Calculations on FePtSb₆ (C2/m) (temperature: 300, grain: 50) with HSE06 yield a four-phonon scattering fraction for heat-carrying phonons at 300 K (BTE, HSE06) of 2.7 %, a phonon mean free path at 50% cumulative lattice thermal conductivity at 300 K (BTE, HSE06) of 245.6 nm and a ratio of polycrystalline to single-crystal lattice thermal conductivity for 50 nm grains at 300 K in HSE06 of 26 %. With HSE06, we obtain for LiMgCr(PO₄)₂ (Cm) (temperature: 300) a four-phonon scattering fraction for heat-carrying phonons at 300 K (BTE, HSE06) of 7.1 % and a phonon mean free path at 50% cumulative lattice thermal conductivity at 300 K (BTE, HSE06) of 32.1 nm.